Computed values

## Cu3PTe4 [Pmn21]
r2SCAN+rVV10 results
number of 3d electrons per copper atom in filled states: 9.8
occupied Cu 3d band center relative to the Fermi level: -2.89 eV
number of 3p electrons per phosphorus atom in filled states: 3.3
occupied P 3p band center relative to the Fermi level: -5.59 eV
number of 5s electrons per tellurium atom in filled states: 1.8
occupied Te 5s band center relative to the Fermi level: -12.00 eV

## Al₄Ca₃Si₆ [P3̄m1]
DFT-r2SCAN results
number of 3p electrons per aluminum atom in filled states: 2.0
occupied Al 3p band center relative to the Fermi level: -4.61 eV
number of 3p electrons per silicon atom in filled states: 3.4
occupied Si 3p band center relative to the Fermi level: -2.98 eV

## Y6PtTe5 [C2/m]
r2SCAN+rVV10 results
number of 4d electrons per yttrium atom in filled states: 2.1
occupied Y 4d band center relative to the Fermi level: -2.86 eV
number of 5d electrons per platinum atom in filled states: 8.7
occupied Pt 5d band center relative to the Fermi level: -3.82 eV
number of 5s electrons per tellurium atom in filled states: 1.7
occupied Te 5s band center relative to the Fermi level: -12.40 eV

## BiSnBS4 [P21]
r2SCAN+rVV10 results
number of 2p electrons per boron atom in filled states: 2.3
number of 3p electrons per sulfur atom in filled states: 4.5
occupied S 3p band center relative to the valence band maximum: -2.87 eV